PbZrO3 (Pbam) was studied in HSE, where its calculated band gap Eg equals 3.86 eV. Within GGA-PBEsol, orthorhombic Ag4Au2In3Sn (Amm2, #38) (remark: doubtful: the cell and its end members may not have kept one structure) is found to have a mixing energy relative to AuAg2In2 and AuAg2Sn2 in the I4mm structure of 9.449 meV/atom.